Compound; Space group; Functional; Unit cell volume [Å³]; Number of atoms in the cell; Volume per atom [Å³]
TcV3Sr4O12; Im-3m; r2SCAN+U; 464.8; 40; 11.62